{"compound": "Pt2V4CN", "space_group": "P-3m1, no. 164", "method": "r2SCAN", "nearest-neighbour V–N distance [Å]": 1.98, "nearest-neighbour V–C distance [Å]": 2.00, "nearest-neighbour V–Pt distance [Å]": 2.72}
{"compound": "Cu4Te5O12Cl4", "space_group": "P4/n, no. 85", "method": "r2SCAN", "first-order pressure coefficient of the electronic gap [meV/GPa]": 9.3, "calculated change in band gap per unit volumetric strain [eV]": -0.43, "calculated change in the smallest direct energy gap per unit volumetric strain [eV]": -0.39, "log-log slope of magnetic moment versus volume": 0.11, "bulk modulus [GPa]": 45.9}
{"compound": "Be2Ge2AsP3", "space_group": "C2, no. 5", "system": "vanadium atom occupying a Ge lattice site", "method": "r2SCAN with HSE06 band edges", "acceptor ionization energy (0/-1) [eV]": 0.63, "(0/-1) charge transition level below the CBM [eV]": 0.85}
{"compound": "LiSO3F", "space_group": "C2/m, no. 12", "method": "HSE06+D3(BJ)", "calculated band-gap energy [eV]": 8.20}
{"compound": "AgNiLa2", "space_group": "P4/mmm, no. 123", "method": "r2SCAN", "electronic density of states at the Fermi level N(EF) [per eV per atom]": 1.11}
{"compound": "ZnBaOSe", "space_group": "Cmcm, no. 63", "method": "HSE06", "calculated band-gap energy [eV]": 3.00}
{"compound": "Sn2Pb2Se2STe", "space_group": "Cm, no. 8", "system": "+3% biaxial strain in the (001) plane", "method": "PET-OMat-S (machine-learned potential)", "lowest zone-center optical phonon frequency (negative if imaginary) [cm⁻¹]": -32.18}
{"compound": "SnIn4Mg7", "space_group": "P-3m1, no. 164", "method": "r2SCAN", "In 5s partial density of states at the Fermi level per eV per In atom": 0.10, "In 5p partial density of states at the Fermi level per eV per In atom": 0.48, "Sn 5s partial density of states at the Fermi level per eV per Sn atom": 0.083, "Sn 5p partial density of states at the Fermi level per eV per Sn atom": 0.50}